Calculated properties

Formula & Symmetry & Functional & Result \\
\hline
Hf$_{2}$Ta$_{3}$C$_{3}$N$_{2}$ & I4/mmm & r2SCAN & conventional cell volume 226.8 Å³; number of atoms in the cell 20; volume per atom 11.34 Å³ \\
Ga$_{2}$AlAs$_{3}$ & P31m & LDA & volume of the unit cell 266.1 Å³; number of formula units Z 2 \\
Cd$_{4}$HgS$_{5}$ & Imm2 & Stillinger-Weber (force field) & conventional cell volume (20 atoms) 497.9 Å³; volume per atom 24.89 Å³ \\
YBiWO$_{6}$ & P$\bar{3}$1c & r2SCAN & unit-cell volume (Z = 2) 253.4 Å³ \\